Simulation summary

r2SCAN meta-GGA predicts that BN (Fmm2) has a powder d of 9.99 pm/V, a largest d with pump and harmonic polarised alike of 14.6 pm/V and a Miller ratio of 0.431 pm/V.

r2SCAN meta-GGA gives Ag2 Al2 Se1 Te3 (#5) a powder d of 29.5 pm/V, a largest d with pump and harmonic polarised alike of 46.1 pm/V and a Miller ratio of 0.120 pm/V.

r2SCAN meta-GGA predicts that C2 N2 O2 Sr1 (#161) has a powder d of 2.27 pm/V, a largest d with pump and harmonic polarised alike of 3.29 pm/V and a Miller ratio of 0.281 pm/V.

r2SCAN meta-GGA predicts that Ruddlesden-Popper Ca3Ti2O7 has a powder d of 3.30 pm/V, a largest d with pump and harmonic polarised alike of 4.79 pm/V and a Miller ratio of 0.056 pm/V.